Task: estimate the r²SCAN+rVV10 result for rhombohedral MgGa2Te4 [R-3m] (evaluated at temperature T = 300 K).
Answer: phonon frequency at which cumulative κ_lat reaches 50% of the total 39 1/cm and phonon frequency at which cumulative κ_lat reaches 90% of the total 76 1/cm